First-principles data

Formula & Symmetry & Theory & Remark & Result \\
\hline
MgAl2GeN4 & I-42m & PET-OMAD-S (machine-learned potential) & - & unit cell volume (16 atoms) 177.7 Å³; volume per atom 11.10 Å³ \\
Cr2Pt3 & I4/mmm & MS0 & doubtful & unit cell volume (Z = 2) 141.1 Å³ \\